r2SCAN+rVV10 gives the tetragonal ordered AgCd0.5Zn0.5 (101) surface (#123) a surface energy σ of 1.2 J/m2.
r2SCAN predicts that the (110) surface of PdGeO4 (I41md) has a surface energy σ of 1.5 J/m2.
r2SCAN gives the (100) surface of antiperovskite Nd3InN (Pm-3m) a surface energy σ of 1.0 J/m2.
r2SCAN gives the (010) surface of Ir2Ga2Sn (Pcca) a surface energy σ of 1.5 J/m2.
r2SCAN gives the cubic AcN (210) surface (#225) a surface energy σ of 0.8 J/m2.
r2SCAN gives the orthorhombic LiAlTiO4 (103) surface (#74) (remark: may be polar) a surface energy σ of 1.5 J/m2.
PBEsol gives the tetragonal ordered Ta0.5Nb0.5Se4 (100) surface (#89) (film 5.9 angstroms in thickness) a surface energy σ of 0.2 J/m2.
PBEsol gives the monoclinic ordered Hg0.25Zn0.75Te (010) surface (#8) (film 4.4 angstroms in thickness) a surface energy σ of 0.2 J/m2.
r2SCAN gives the monoclinic Rb2LiLa(BO3)2 (010) surface (#14) (top layer 2 O, then B) a surface energy σ of 1.0 J/m2.
r2SCAN gives the rhombohedral Ti2RuIr2Ge2 (0001) surface (#160) a surface energy σ of 1.6 J/m2.
PET-OMat-S (machine-learned potential) gives the hexagonal Mg6PtGa2 (10-10) surface (#189) (film 6.7 angstroms in thickness) a surface energy σ of 0.8 J/m2.
r2SCAN predicts that the orthorhombic ZrTa2C (100) surface (#65) (film 4.8 angstroms in thickness) has a surface energy σ of 2.3 J/m2.
r2SCAN+rVV10 predicts that the orthorhombic Ba2PdH4 (210) surface (#62) has a surface energy σ of 0.6 J/m2.
r2SCAN+rVV10 predicts that the orthorhombic ZrP2S7 (101) surface (#70) (top layer S, then S) has a surface energy σ of 0.3 J/m2.
r2SCAN predicts that the hexagonal Nb2Cu3Ga (10-13) surface (#194) has a surface energy σ of 2.1 J/m2.
optPBE-vdW predicts that the (11-20) surface of ZrNiCuAl (P-6m2) (6.2 Å film) (remark: doubtful: it includes the strain energy of another functional's geometry) has a surface energy σ of 1.9 J/m2.